Simulation summary

Calculations on AgHg$_{2}$O$_{2}$F in No. 12 with HSE06 hybrid DFT yield a calculated least direct gap of 1.36 eV.